DFT results

NaLiHgO2 in P3m1 was studied in r2SCAN, where its Na-site V_zz equals -0.053 ×10²¹ V/m², its Na quadrupolar asymmetry parameter η_Q equals 0.00, its modulus of the sodium nuclear quadrupole coupling e²Qq/h equals 0.133 MHz, its highest Na NQR frequency equals 0.067 MHz, its Li-site V_zz equals 0.43 ×10²¹ V/m² and its Li quadrupolar asymmetry parameter η_Q equals 0.00.

Within r2SCAN, Ca9Ge3O2 in P-3m1 is found to have a density ρ of 3.15 g/cm3, a formation energy ΔE_cp relative to the most competing phases of 59 meV/atom and a cohesion energy of 3.92 eV/atom.

Within r2SCAN with spin–orbit coupling, Ag3Zn2F8 in C2/m is found to have a spin-only saturation magnetization μ₀M_s of 0.06 T.

CB electrons in Y6TeO12 in R-3 was studied in HSE06 with spin–orbit coupling, where its Seebeck coefficient at 300 K and a carrier concentration of 1e+18 cm⁻³ equals -464 uV/K, its Seebeck coefficient at 300 K and a carrier concentration of 1e+19 cm⁻³ equals -270 uV/K, its Seebeck coefficient at 300 K and a carrier concentration of 1e+20 cm⁻³ equals -106 uV/K and its Seebeck coefficient at 300 K and a carrier concentration of 1e+21 cm⁻³ equals -28 uV/K.

BiGaO3 in Pcca (-2.4% uniaxial strain along [001]) was studied in PET-OMAD-S (machine-learned potential), where its strain energy per atom equals 1.506 meV/atom and its tension-positive uniaxial stress equals -1.452 GPa.

Within r2SCAN, CaRh2Sb2 in P4/nmm is found to have a ΔE_f of -0.74 eV/atom.

Within r2SCAN+rVV10, BaAsF in Cmcm is found to have a mean Ba on-site force constant of 90 N/m, a mean As on-site force constant of 81 N/m and a mean F on-site force constant of 58 N/m.

Within r2SCAN, HfNbN2 in Pbcm is found to have a hyperbolic bandwidth of 0.61 eV and an average interband ε₂ between 800 and 2500 nm of 15.

Mg2Ag3Ga2 in C2/m was studied in r2SCAN, where its nearest-neighbour spacing d(Ga–Ga) equals 2.53 Å, its minimum Ag–Ga interatomic distance equals 2.64 Å and its minimum Mg–Ga interatomic distance equals 2.76 Å.

Within HSE06, LaAgO2 in R-3m is found to have a theoretical band-gap energy of 4.23 eV.

Within r2SCAN, Sc5Mg2RuRh2 in P4/mbm is found to have a DOS at the Fermi level of 0.60 per eV per atom.

C12H18MoN6O3 in R-3 was studied in r2SCAN with spin–orbit coupling, where its valence-band spin splitting equals 0.00 meV, its VB spin-splitting coefficient α equals 0.00 eV Å, its conduction-band spin splitting Δ_c equals 0.00 meV and its spin-splitting strength α in the conduction band equals 0.00 eV Å.

Holes in Cu2CdSiTe2S2 in Fmm2 was studied in HSE06 with spin–orbit coupling, where its peak τ-scaled power factor σS²/τ at 300 K under the constraint abs(S) ≥ 100 μV K⁻¹ equals 18 ×10¹⁰ W/(m K² s).

Within r2SCAN, La2WC2 in P42/mnm is found to have a Fermi-level DOS projected onto La 5d orbitals (per eV per La atom) of 0.57, a Fermi-level DOS projected onto La 4f orbitals (per eV per La atom) of 0.14, a Fermi-level DOS projected onto W 5d orbitals (per eV per W atom) of 0.85 and a Fermi-level DOS projected onto C 2p orbitals (per eV per C atom) of 0.20.

ZrMoN2 in Pnma was studied in r2SCAN, where its G-modulus equals 161 GPa, its elastic modulus (E) equals 407 GPa, its ν equals 0.27, its density ρ equals 8.11 g/cm3, its bulk modulus of elasticity equals 290 GPa and its universal elastic anisotropy index equals 0.17.

Within r2SCAN+rVV10, Ba6PdSe5 in C2/m (at 600 K) is found to have a lattice thermal conductivity along the a axis of 2.3 W/m·K, a LTC along the b-axis of 2.1 W/m·K and a phonon thermal conductivity parallel to c of 2.2 W/m·K.